First-principles data

According to a study of an altermagnet's splitting in HSE06 (with r²SCAN+U's k-mesh correction), Mg4Ni2TiO8 [I4/mmm] (remark: from a coarse k-mesh) has a mean AM spin splitting at the HSE06 level of 0.051 eV.

At the a test of r²SCAN+U's magnetic order (no splitting calculated) level, NiReO4 [P21/c] shows a mean AM spin splitting at the HSE06 level of 0.000 eV.

At the a test of r²SCAN+U's magnetic order (no splitting calculated) level, rutile-type vanadium(II) fluoride shows a mean AM spin splitting at the HSE06 level of 0.000 eV.

At the a study of an altermagnet's splitting in HSE06 (with r²SCAN's k-mesh correction) level, Y2Cu2O5 [Pna21] (remark: from a coarse k-mesh) shows a mean AM spin splitting at the HSE06 level of 0.005 eV.

At the a study of an altermagnet's splitting in HSE06 (with r²SCAN+U's k-mesh correction) level, NiMn(BO3)F [Pna21] (remark: from a coarse k-mesh) shows a mean AM spin splitting at the HSE06 level of 0.009 eV.

According to a study of an altermagnet's splitting in HSE06 (with r²SCAN+U+rVV10's k-mesh correction), MnClF [Pmn21] (remark: from a coarse k-mesh) has a mean AM spin splitting at the HSE06 level of 0.057 eV.

According to hybrid DFT (HSE06), KMnCl3 [Pnma] has a mean AM spin splitting at the HSE06 level of 0.001 eV.

According to a study of an altermagnet's splitting in HSE06 (with r²SCAN's k-mesh correction), Mn2OSe [P-4m2] has a mean AM spin splitting at the HSE06 level of 0.628 eV.